Computed values

Within PBEsol+D3(BJ), Mg2Y6N [Fm-3m] (-2.4% biaxial strain parallel to (001)) is found to have a density of states within about 0.2 eV of the Fermi level of 1.177 states/eV per atom, an energy relative to the unstrained cell of 9.886 meV/atom and a mean in-plane stress, positive in tension of -2.669 GPa.